{"compound": "NbCoPd", "space_group": "Imm2, orthorhombic", "method": "SCAN+rVV10", "volume of the unit cell (6 atoms) [Å³]": 84.97}
{"compound": "K3Ta2AsSe11", "space_group": "Cc, monoclinic", "method": "optB86b-vdW", "volume of the unit cell [Å³]": 1869, "number of formula units Z": 4, "volume per atom [Å³]": 27.48}
{"compound": "antiperovskite Sr3SnO", "space_group": "Pm-3m", "method": "PET-OMat-S (machine-learned potential)", "volume of the unit cell (Z = 1) [Å³]": 139.5, "volume per atom [Å³]": 27.90}
{"compound": "beta-uranium(VI) oxide", "method": "rev-vdW-DF2", "volume of the unit cell [Å³]": 613.6, "number of formula units Z": 10, "volume per atom [Å³]": 15.34}
{"compound": "simple cubic Ge", "space_group": "Pm-3m", "method": "PW91", "volume of the unit cell [Å³]": 20.64, "number of atoms in the cell": 1}
{"compound": "Fe2AsI", "space_group": "P4mm, tetragonal", "method": "PBE+D3(BJ)", "volume of the unit cell [Å³]": 77.86, "number of atoms in the cell": 4}
{"compound": "lithium orthoniobate", "space_group": "I-43m, cubic", "method": "r²SCAN+rVV10", "volume of the unit cell [Å³]": 585.6, "number of atoms in the cell": 64}
{"compound": "PdNiIn4", "space_group": "P4/mmm, tetragonal", "method": "PET-OMat-S (machine-learned potential)", "volume of the unit cell [Å³]": 128.1, "number of atoms in the cell": 6}
{"compound": "NaLaHg2Ti4O12", "space_group": "Imm2, orthorhombic", "method": "r²SCANh", "volume of the unit cell (Z = 2) [Å³]": 454.8, "volume per atom [Å³]": 11.37}
{"compound": "Pb2TeS", "space_group": "P4/mmm", "method": "rSCAN", "volume of the unit cell [Å³]": 123.7, "number of atoms in the cell": 4}
{"compound": "ThFeP2", "space_group": "P4/nmm, tetragonal", "method": "r²SCAN", "volume of the unit cell (8 atoms) [Å³]": 144.6}
{"compound": "GaAl5As6", "space_group": "Pmm2, orthorhombic", "method": "GGA-PBE", "volume of the unit cell [Å³]": 283.0, "number of atoms in the cell": 12, "volume per atom [Å³]": 23.58}
{"compound": "HfZr5B3N2", "space_group": "Cm", "method": "GGA-PBEsol", "volume of the unit cell [Å³]": 314.9, "number of atoms in the cell": 22}
{"compound": "Mo8CoSi2Sb4", "space_group": "I-42m", "method": "GGA-PBE", "volume of the unit cell [Å³]": 497.1, "number of atoms in the cell": 30, "volume per atom [Å³]": 16.57}
{"compound": "Sn5Se6", "space_group": "C2/m, monoclinic", "method": "optB86b-vdW", "volume of the unit cell (Z = 2) [Å³]": 605.2}
{"compound": "Zr2CP", "space_group": "P63/mmc", "method": "r²SCAN", "volume of the unit cell (8 atoms) [Å³]": 126.7}
{"compound": "ScPb", "space_group": "Cmcm", "method": "HSE06", "volume of the unit cell [Å³]": 200.7, "number of atoms in the cell": 8}
{"compound": "Cd2AsAt", "space_group": "I-42d, tetragonal", "method": "SCAN", "volume of the unit cell [Å³]": 551.8, "number of formula units Z": 4}
{"compound": "stannous oxide", "space_group": "Cmc21, orthorhombic", "method": "LDA", "volume of the unit cell (Z = 8) [Å³]": 269.6}
{"compound": "RhCo6Pt", "space_group": "P-6m2, hexagonal", "method": "r²SCAN+rVV10", "volume of the unit cell (8 atoms) [Å³]": 93.65}
{"compound": "HfTi3N2", "space_group": "Amm2, orthorhombic", "method": "GGA-PBEsol", "volume of the unit cell [Å³]": 153.7, "number of atoms in the cell": 12}
{"compound": "FeTaNb2Se10", "space_group": "Pm", "method": "r²SCAN+rVV10", "volume of the unit cell [Å³]": 309.3, "number of atoms in the cell": 14}
{"compound": "Ir3PbB", "space_group": "R-3m, rhombohedral", "method": "GGA-PBEsol", "volume of the unit cell (hexagonal axes, 30 atoms) [Å³]": 439.4}
{"compound": "Mg2SiGeO6", "space_group": "C2/m", "method": "r²SCAN", "volume of the unit cell [Å³]": 171.9, "number of formula units Z": 2}
{"compound": "AlB3N4", "space_group": "Imm2, orthorhombic", "method": "PET-OMAD-S+D3(BJ) (machine-learned potential)", "volume of the unit cell [Å³]": 163.1, "number of atoms in the cell": 16}
{"compound": "δ-molybdenum mononitride", "space_group": "P63mc, hexagonal", "method": "PET-MAD-S 1.6 (machine-learned potential)", "volume of the unit cell [Å³]": 161.0, "number of formula units Z": 8, "volume per atom [Å³]": 10.06}
{"compound": "ScNiAs", "space_group": "F-43m, cubic", "method": "GGA-PBEsol", "volume of the unit cell (12 atoms) [Å³]": 191.1, "volume per atom [Å³]": 15.93}
{"compound": "SnZnS2", "space_group": "P3m1", "method": "HSE06+D3(BJ)", "volume of the unit cell [Å³]": 182.2, "number of atoms in the cell": 8}
{"compound": "Mg4HfAg5", "space_group": "P4/mmm, tetragonal", "method": "MACE-MPA-0 (machine-learned potential)", "volume of the unit cell [Å³]": 187.4, "number of atoms in the cell": 10}
{"compound": "IrCo5", "space_group": "P-62m", "method": "r²SCAN+rVV10", "volume of the unit cell (Z = 1) [Å³]": 67.78}
{"compound": "half-Heusler yttrium platinum antimonide", "method": "SCAN", "volume of the unit cell [Å³]": 279.6, "number of atoms in the cell": 12, "volume per atom [Å³]": 23.30}
{"compound": "Cu4B12S7", "space_group": "I41, tetragonal", "method": "r²SCANh", "volume of the unit cell [Å³]": 1187, "number of atoms in the cell": 92}